DFT results

| crystal | space group | method | result |
|---|---|---|---|
| Dy2Hf2Mo7O28 | C2/c | r2SCAN | mean Bader charge (Dy) 2.35 e; mean Bader charge (Hf) 2.80 e; mean Bader charge (Mo) 2.77 e; mean Bader charge (O) -1.06 e |
| NbMn2Pt9 | P4/mmm | r2SCAN | mean Bader charge (Nb) 1.75 e; mean Bader charge (Mn) 1.11 e; mean Bader charge (Pt) -0.44 e |
| La3Ag4Si4 | Immm | r2SCAN | mean Bader charge (La) 1.57 e; mean Bader charge (Ag) -0.59 e; mean Bader charge (Si) -0.59 e |
| Tb2Co(SO4)2(TeO3)2 | P-1 | r²SCAN+U | mean Bader charge (Tb) 2.32 e; mean Bader charge (Co) 1.45 e; mean Bader charge (Te) 2.41 e; mean Bader charge (S) 4.09 e; mean Bader charge (O) -1.36 e |
| Ba3Al3P5 | R-3c | r²SCAN+rVV10 | mean Bader charge (Ba) 1.40 e; mean Bader charge (Al) 2.13 e; mean Bader charge (P) -2.12 e |
| MgPtGa6 | C2/m | r2SCAN | mean Bader charge (Mg) 1.58 e; mean Bader charge (Pt) -1.61 e; mean Bader charge (Ga) 0.01 e |
| TiTaCAs | P-6m2 | r2SCAN | mean Bader charge (Ti) 1.59 e; mean Bader charge (Ta) 1.62 e; mean Bader charge (C) -2.00 e; mean Bader charge (As) -1.21 e |
| Y3Fe7Cu2 | R-3m | r2SCAN | mean Bader charge (Y) 1.51 e; mean Bader charge (Fe) -0.47 e; mean Bader charge (Cu) -0.63 e |
| NpO2(IO3)2 | P21/c | r²SCAN+rVV10 | mean Bader charge (Np) 2.94 e; mean Bader charge (I) 2.77 e; mean Bader charge (O) -1.06 e |
| Ba3Pb2BiO9 | P-1 | r2SCAN | mean Bader charge (Ba) 1.60 e; mean Bader charge (Pb) 2.03 e; mean Bader charge (Bi) 2.38 e; mean Bader charge (O) -1.25 e |
| braggite PdPt3S4 | - | r2SCAN | mean Bader charge (Pd) 0.40 e; mean Bader charge (Pt) 0.30 e; mean Bader charge (S) -0.33 e |
| Zr5Mn4Rh | P4/mmm | r2SCAN | mean Bader charge (Zr) 1.03 e; mean Bader charge (Mn) -0.89 e; mean Bader charge (Rh) -1.62 e |